r2SCAN+rVV10 with HSE06 band edges run on Ag₃AsSe₄ (#31), phosphorus at the selenium position, crystallographic site 4b, atomic coordinates (0.24, 0.63, 0.5) (remark: further charges may be stable) finished: number of unpaired spins in charge state 0 = 1, number of unpaired spins in charge state -1 = 0.00
r2SCAN with HSE06 band edges run on cubic ZrOS, nitrogen at the oxygen position finished: number of unpaired spins in charge state 0 = 1, number of unpaired spins in charge state -1 = 0.00
r2SCAN+rVV10 with HSE06 band edges run on Ba₂GeTe₂Se₂ (#11), vacancy on the tellurium sublattice, Wyckoff position 2e at (0.61, 0.25, 0.91) (remark: further charges may be stable) finished: number of unpaired spins in charge state +1 = 1, number of unpaired spins in charge state 0 = 0.00
r2SCAN+rVV10 with HSE06 band edges run on Y2TeSe2 (Immm), N on Te's site (remark: further charges may be stable) finished: number of unpaired spins in charge state 0 = 1, number of unpaired spins in charge state -1 = 0.00
r2SCAN with HSE06 band edges run on scrutinyite-type SnO₂, aluminum at the tin position (remark: further charges may be stable) finished: number of unpaired spins in charge state 0 = 1, number of unpaired spins in charge state -1 = 0.00
r2SCAN with HSE06 band edges run on enstatite (MgSiO₃), lithium at the magnesium position, on the 8c site with fractional coordinates (0.14, 0.12, 0.51) (remark: further charges may be stable) finished: number of unpaired spins in charge state 0 = 1, number of unpaired spins in charge state -1 = 0.00
r2SCAN with HSE06 band edges run on Li2B6O9F2 (Cc), interstitial F finished: number of unpaired spins in charge state +1 = 0.00, number of unpaired spins in charge state 0 = 1, number of unpaired spins in charge state -1 = 0.00
r2SCAN+rVV10 with HSE06 band edges run on Au₂O(SeO₃)₂ (#32), lithium interstitial (remark: further charges may be stable) finished: number of unpaired spins in charge state +1 = 0.00, number of unpaired spins in charge state 0 = 1
r2SCAN with HSE06 band edges run on CaMg₂N₂ (#164), calcium-on-magnesium antisite defect finished: number of unpaired spins in charge state +1 = 1, number of unpaired spins in charge state 0 = 0.00
r2SCAN+rVV10 with HSE06 band edges run on Ag2GaAlSe4 (I-4), Ag on Ga's site finished: number of unpaired spins in charge state 0 = 2, number of unpaired spins in charge state -1 = 1, number of unpaired spins in charge state -2 = 0.00
r2SCAN with HSE06 band edges run on Ni₂Sc₂O₇ (#227), nickel-on-scandium antisite defect finished: number of unpaired spins in charge state +1 = 2, number of unpaired spins in charge state 0 = 3, number of unpaired spins in charge state -1 = 2
r2SCAN with HSE06 band edges run on Li4TaNb3O12 (R3), interstitial H finished: number of unpaired spins in charge state +1 = 0.00, number of unpaired spins in charge state 0 = 1, number of unpaired spins in charge state -1 = 0.00
r2SCAN+rVV10 with HSE06 band edges run on CsSnSe₃ (#2), phosphorus at the selenium position, 2i site at (0.19, 0.62, 0.61) finished: number of unpaired spins in charge state +1 = 0.00, number of unpaired spins in charge state 0 = 1, number of unpaired spins in charge state -1 = 0.00
r2SCAN with HSE06 band edges run on GaAl3N4 (Cm), N on Al's site, site 2a at 0.5 0 0.5 (remark: further charges may be stable) finished: number of unpaired spins in charge state +2 = 0.00, number of unpaired spins in charge state +1 = 1, number of unpaired spins in charge state 0 = 0.00, number of unpaired spins in charge state -1 = 1, number of unpaired spins in charge state -2 = 0.00, number of unpaired spins in charge state -3 = 1
r2SCAN with HSE06 band edges run on wadeite (K₂ZrSi₃O₉), silicon-on-zirconium antisite defect finished: number of unpaired spins in charge state +1 = 1, number of unpaired spins in charge state 0 = 0.00
r2SCAN with HSE06 band edges run on CaMg3(CO3)4 (R32), Mn on Mg's site finished: number of unpaired spins in charge state +2 = 3, number of unpaired spins in charge state +1 = 4, number of unpaired spins in charge state 0 = 5, number of unpaired spins in charge state -1 = 4
r2SCAN with HSE06 band edges run on TiSnO₄ (#109), tin interstitial (remark: further charges may be stable) finished: number of unpaired spins in charge state +4 = 0.00, number of unpaired spins in charge state +3 = 1
r2SCAN with HSE06 band edges run on KPO₃ (#14), potassium interstitial (remark: further charges may be stable) finished: number of unpaired spins in charge state +1 = 0.00, number of unpaired spins in charge state 0 = 1
r2SCAN with HSE06 band edges run on Mg5CdO6 (C2/m), Co on Mg's site, site 2a at 0 0 0 finished: number of unpaired spins in charge state +2 = 1, number of unpaired spins in charge state +1 = 0.00, number of unpaired spins in charge state 0 = 3, number of unpaired spins in charge state -1 = 2
r2SCAN with HSE06 band edges run on diamond cubic Si (#227), substitutional cerium finished: number of unpaired spins in charge state +1 = 1, number of unpaired spins in charge state 0 = 2, number of unpaired spins in charge state -1 = 1